Calculated properties

Within r2SCAN meta-GGA, NaBaZrSbO6 (P4/nmm) is found to have a unit-cell volume of 270.2 Å³ and a number of atoms in the cell of 20.

Within PET-MAD-S 1.6 (machine-learned potential), hexagonal Ge3P4 (P6_3/m, no. 176) is found to have a cell volume V of 332.8 Å³ and a number of formula units Z of 2.

Ti2Zr3S4Se6 (P3m1) was studied in rVV10, where its cell volume V equals 350.9 Å³ and its number of formula units Z equals 1.

Within DFT (PBEsol), tetragonal SrPd2Bi2 (I4/mmm, no. 139) is found to have a volume of the conventional unit cell of 255.6 Å³, a number of formula units Z of 2 and a volume per atom of 25.56 Å³.

monoclinic Nb2CdCl6 (C2/m, no. 12) was studied in r2SCAN+D3(BJ), where its cell volume V equals 389.2 Å³ and its number of formula units Z equals 2.

Within PET-MAD-S 1.6 (machine-learned potential), monoclinic TiMo2SnSe8 (C2/m, no. 12) is found to have a unit cell volume of 565.9 Å³ and a number of formula units Z of 2.

Within DFT (PBE), trigonal LaGeI (P-3m1, no. 164) is found to have a unit cell volume (Z = 2) of 214.5 Å³.

trigonal HfTiVN3 (P3m1, no. 156) was studied in PET-MAD-S 1.6 (machine-learned potential), where its unit cell volume (Z = 1) equals 59.97 Å³.

orthorhombic BaIn2ZrSe6 (Pnma, no. 62) was studied in r2SCAN meta-GGA, where its unit-cell volume (Z = 8) equals 2215 Å³.

orthorhombic CaV4O10 (Pmm2, no. 25) was studied in r2SCAN meta-GGA, where its conventional cell volume (15 atoms) equals 192.3 Å³.

trigonal NbMo2Se2Te4 (P3m1, no. 156) was studied in r2SCAN+rVV10, where its unit cell volume equals 227.1 Å³ and its number of formula units Z equals 1.

rhombohedral BaSr2Lu4O9 (R3, no. 146) was studied in DFT (PBEsol), where its unit-cell volume (hexagonal axes) equals 733.8 Å³, its number of atoms in the cell equals 48 and its volume per atom equals 15.29 Å³.